Simulation summary

Crystal  Symmetry  System  Method  Remark  Surface energy [J/m2]
In3SnO6  R-3  (11-20) surface  r2SCAN  -  0.58
Au3Ge2Si3P6  I-43m  (211) surface  r2SCAN  may be polar  0.91
Ag2Cu7  I4/mmm  (001) surface, 15.2 Å film  MEAM (force field)  -  1.00
BaPd4B  Pnma  (001) surface, 17.9 Å film  r2SCAN  -  0.98